First-principles data

DFT-r2SCAN run on Sr2Ga (space group Pnma) finished: magnetic moment per atom = 0.0 μ_B/atom
MACE-MPA-0 (machine-learned potential) run on LaCuO2 (space group Pmma) finished: compression modulus = 61 GPa; vs experimental value: LaCuO2 (delafossite, R-3m): bulk modulus = 154 GPa (powder, 298 K, 3rd-order Birch-Murnaghan fit, high-pressure XRD)
r2SCAN+rVV10 run on N-terminated molybdenum mononitride (11−20)/CuZn(110) interface finished: ideal work of separation = 1.12 J m-2, work of adhesion Wad (at most 2γ_metal) = 1.12 J m-2, Young's contact angle = 108 degrees, interfacial distance = 1.09 Å
r2SCAN+rVV10 run on Rb2NaNp3S8 (space group Pc) finished: NV (300 K) = 2.7e+20 cm^-3, E(VB) − E(VB−1) in the spin channel of the valence-band maximum = 0.00 eV, depth of the opposite-spin valence-band top below the VBM = 0.76 eV